## RbVF5 in Pmc21
PBE+U results
total magnetic moment: 0.00 μB per formula unit

## RhRuSi2Sr2 in P-4m2
r2SCAN meta-GGA results
net magnetic moment: 0.60 μB per formula unit

## Co2Mo2W in I4mm
AM05 results
remark: another spin order may be lower
magnetic moment per formula unit: 1.72 μB

## CrHfO6V in P42nm
r2SCAN+U results
total spin moment per formula unit: 3.00 μB

## ReNi2 in Immm
r2SCAN meta-GGA results
total spin moment: 0.00 μB per formula unit

## xenotime terbium orthophosphate
r2SCAN meta-GGA results
remark: 4f moments left out
magnetic moment: 0.00 μB/formula unit

## As5TeY6 in C2/m
r2SCAN+rVV10 results
magnetic moment: 0.00 μB per formula unit

## AsMn4Ni2 in P4/mmm
r2SCAN meta-GGA results
total spin moment: 0.00 μB per formula unit